r2SCAN with independent particles and HSE06's gap run on calcite-type AlBO3 finished: Abbe value = 92.9